With r2SCAN+rVV10 with HSE06 band edges, we obtain for Seᵢ in LaBi₃Se₆ [P2₁/m] (remark: further charges may be stable) an emission FWHM at 300 K for electron capture in charge state -1 of 0.34 eV. Calculations on Ga(Ge) in α-PbO2-type germania with r2SCAN with HSE06 band edges (remark: further charges may be stable) yield an emission FWHM at 300 K for electron capture in charge state 0 of 0.68 eV. With r2SCAN with HSE06 band edges, we obtain for V(Ba) in Ba₂Mg₃F₁₀ [C2/m] (Wyckoff 4i, at 0.11 0 0.72 in direct coordinates) (remark: further charges may be stable) an emission FWHM at 300 K for electron capture in charge state -1 of 0.81 eV. With r2SCAN with HSE06 band edges, we obtain for N(O) in BaSr₂O₃ [P-3m1] (2d position, fractional coordinates 1/3, 2/3, 0.82) (remark: further charges may be stable) a full width at half maximum of the emission band at 300 K for hole capture at charge -1 of 0.52 eV.